First-principles data

At the r²SCAN level, GdGa3 (P63/mmc) shows an elongation of the equilibrium shape of 1.08, a flatness of the equilibrium shape of 1, a share of the equilibrium shape on its main form of face of 37 %, a mean surface energy of the equilibrium shape of 1.081 J/m², a formation energy of a 5 nm particle of -0.410 eV per atom and a sphericity of the equilibrium shape of 0.96.
At the r²SCAN+rVV10 level, CdAsP (I212121) shows an elongation of the equilibrium shape of 1.059, a flatness of the equilibrium shape of 1.05, a share of the equilibrium shape on its main form of face of 51 %, a mean surface energy of the equilibrium shape of 0.73 J/m², a formation energy of a 5 nm particle of 0.008 eV per atom and a sphericity of the equilibrium shape of 0.93.